Calculated properties

tetragonal Zr2NbAu (space group P4/mmm, No. 123)
functional: r2SCAN-L
volume of the unit cell (Z = 1): 80.69 Å³
volume per atom: 20.17 Å³

monoclinic La2Co2PbGe3Si2 (space group Cm, No. 8)
functional: DFT (PBEsol)
conventional cell volume: 748.3 Å³
number of formula units Z: 4

SnOsSe (space group Pmn21)
functional: r2SCAN+rVV10
volume of the conventional unit cell: 117.7 Å³
number of atoms in the cell: 6

tetragonal ThSbSe (space group P4/nmm, No. 129)
functional: r2SCAN meta-GGA
unit-cell volume: 161.5 Å³
number of formula units Z: 2

orthorhombic K2S3 (space group Cmc21, No. 36)
functional: PET-OMAD-S (machine-learned potential)
conventional cell volume: 522.5 Å³
number of atoms in the cell: 20

tetragonal Ag2NiSn (space group P4/nmm, No. 129)
functional: DFT (PBEsol)
volume of the conventional unit cell: 129.0 Å³
number of formula units Z: 2

cubic YCu (space group Pm-3m, No. 221)
functional: r2SCAN meta-GGA
unit cell volume (Z = 1): 41.54 Å³

orthorhombic HfTi5In2 (space group Cmmm, No. 65)
functional: HSE06 hybrid DFT
conventional cell volume: 298.8 Å³
number of formula units Z: 2

SrCaAu2Sn2 (space group P-3m1)
functional: DFT (PBEsol)
conventional cell volume: 148.1 Å³
number of formula units Z: 1

LaNiGe (space group P63/mmc)
functional: r2SCAN meta-GGA
unit cell volume (6 atoms): 127.3 Å³
volume per atom: 21.21 Å³

HfNbCN (space group P4/mmm)
functional: DFT (PBE)
volume of the unit cell (4 atoms): 46.12 Å³

orthorhombic RbPdTlAs2 (space group Cmcm, No. 63)
functional: r2SCAN+rVV10
cell volume (20 atoms): 551.8 Å³

Pb4(BO3)2(SO4) (space group P21/c)
functional: revTPSS
unit cell volume: 1011 Å³
number of formula units Z: 4

KPd5As3 (space group Cmcm)
functional: r2SCAN meta-GGA
volume of the unit cell: 674.6 Å³
number of atoms in the cell: 36

monoclinic TaMo2PtSe8 (space group P2/m, No. 10)
functional: rev-vdW-DF2
conventional cell volume (Z = 1): 254.7 Å³

hexagonal Li4YbZn (space group P-6m2, No. 187)
functional: r2SCAN meta-GGA
unit cell volume: 120.9 Å³
number of atoms in the cell: 6

triclinic DyNiPtO4 (space group P1, No. 1)
functional: r2SCAN+U
conventional cell volume: 752.2 Å³
number of atoms in the cell: 63

orthorhombic ScSn2 (space group Cmcm, No. 63)
functional: r2SCAN meta-GGA
cell volume: 283.2 Å³
number of atoms in the cell: 12

orthorhombic Hf2ZrVN4 (space group Pmmm, No. 47)
functional: DFT (PBEsol)
unit cell volume (8 atoms): 87.22 Å³

tetragonal CsCuZnTe2 (space group I-4m2, No. 119)
functional: HSE06 hybrid DFT
conventional cell volume: 305.9 Å³
number of atoms in the cell: 10

hexagonal Ba3N (space group P63/mcm, No. 193)
functional: r2SCAN+rVV10
unit cell volume (Z = 2): 358.2 Å³

OsSb2 (space group Pnnm)
functional: optB88-vdW
cell volume (6 atoms): 133.4 Å³

orthorhombic CdCr2SeS3 (space group Imm2, No. 44)
functional: HSE06 hybrid DFT
unit cell volume: 565.3 Å³
number of formula units Z: 4

Na2BaSnCl6 (space group R3)
functional: DFT-LDA
unit cell volume (hexagonal axes, 30 atoms): 797.5 Å³